crystal, symmetry, functional, result
Ga2Si2O7, #2, r2SCAN meta-GGA, magnetic moment per formula unit 0.00 μB
monoclinic Cu2SiS3, -, r2SCAN+rVV10, magnetic moment per formula unit 0.00 μB
Rb2AgPS4, P-1, r2SCAN meta-GGA, magnetic moment per formula unit 0.00 μB
Hf5N2, #15, GGA-PBEsol, net magnetic moment per formula unit 0.00 μB